Computed values

MACE-MPA-0 (machine-learned potential) run on PbHgF6 (space group R-3, No. 148) (remark: doubtful: it relaxed to a cell whose proportions differ from the given one's by over 8%) finished: unit cell volume (hexagonal axes) = 418.6 Å³, number of formula units Z = 3